PBEsol+DMFT predicts that Cu at the Mg position (Cu(Mg)) in wolframite-type WMgO₄ (P2/c, no. 13) (25% Cu) has a largest lasting moment of a d shell in the paramagnet of 0.932 μB and a largest instantaneous moment of a d shell of 0.981 μB.

PBEsol+DMFT gives Au3NbSe3Te (R3m) a largest lasting moment of a d shell in the paramagnet of 0.027 μB and a largest instantaneous moment of a d shell of 1.704 μB.

PBEsol+DMFT gives Sc2Mn3Ga (R-3m) (at 5 GPa) a largest lasting moment of a d shell in the paramagnet of 0.584 μB, a largest instantaneous moment of a d shell of 2.120 μB and a mass enhancement of the quasiparticles of 1.456.

PBEsol+DMFT gives the (001) surface of VNbO4 (I41/a) (5.1 Å film) a largest lasting moment of a d shell in the paramagnet of 1.911 μB and a largest instantaneous moment of a d shell of 2.118 μB.

PBEsol+DMFT predicts that PdNi₂Co (P4/mmm, no. 123) (+1% biaxial strain in the (001) plane) has a largest lasting moment of a d shell in the paramagnet of 1.393 μB, a largest instantaneous moment of a d shell of 1.800 μB and a mass enhancement of the quasiparticles of 3.043.

PBEsol+DMFT predicts that MnCuGdGe₂ (I4̄m2, no. 119) (-1.2% biaxial strain in the (100) plane) has a largest lasting moment of a d shell in the paramagnet of 2.894 μB and a largest instantaneous moment of a d shell of 3.184 μB.

PBEsol+DMFT gives Ni₃Pd₂Co₂ (Cm, no. 8) (+3% shear strain between [010] and [100]) a largest lasting moment of a d shell in the paramagnet of 1.608 μB and a largest instantaneous moment of a d shell of 1.876 μB.

PBEsol+DMFT gives GaAl₃Zn₄Rh₄Ir₄ (P4̄2m, no. 111) a largest lasting moment of a d shell in the paramagnet of 0.043 μB, a largest instantaneous moment of a d shell of 1.109 μB and a mass enhancement of the quasiparticles of 1.048.

PBEsol+DMFT predicts that a (100)-oriented film of Ni₄Ir (about 8 Å thick ({310} on the underlying cubic axes)) has a largest lasting moment of a d shell in the paramagnet of 0.612 μB, a largest instantaneous moment of a d shell of 1.060 μB and a mass enhancement of the quasiparticles of 1.878.

PBEsol+DMFT predicts that VSnNb₂S₈ (Pmm2, no. 25) has a largest lasting moment of a d shell in the paramagnet of 0.911 μB, a largest instantaneous moment of a d shell of 1.964 μB and a mass enhancement of the quasiparticles of 1.588.

PBEsol+DMFT gives Al₆Ru₂Ta (Fmmm, no. 69) a largest lasting moment of a d shell in the paramagnet of 0.093 μB, a largest instantaneous moment of a d shell of 1.418 μB and a mass enhancement of the quasiparticles of 1.040.

PBEsol+DMFT gives a (0001)-oriented film of Al₂Ti₆O (about 9 Å thick (on the ordered crystal's own axes), with Hf for the outermost Ti) a largest lasting moment of a d shell in the paramagnet of 0.194 μB, a largest instantaneous moment of a d shell of 1.642 μB and a mass enhancement of the quasiparticles of 1.097.

PBEsol+DMFT gives GaIrRuMn (R3m, no. 160) a largest lasting moment of a d shell in the paramagnet of 3.223 μB and a largest instantaneous moment of a d shell of 3.462 μB.

PBEsol+DMFT predicts that Cr₂Ta (Fd3̄m, no. 227) has a largest lasting moment of a d shell in the paramagnet of 0.235 μB, a largest instantaneous moment of a d shell of 1.974 μB and a mass enhancement of the quasiparticles of 1.219.

PBEsol+DMFT gives Lu substituting for La in LiLa2FeO6 (R-3) (25% Lu) (remark: not the ground state) a largest lasting moment of a d shell in the paramagnet of 2.844 μB and a largest instantaneous moment of a d shell of 3.110 μB.

PBEsol+DMFT predicts that Al₅Zn₂Ti (C2/m, no. 12) (-1% biaxial strain in the (010) plane) has a largest lasting moment of a d shell in the paramagnet of 0.124 μB, a largest instantaneous moment of a d shell of 1.673 μB and a mass enhancement of the quasiparticles of 1.067.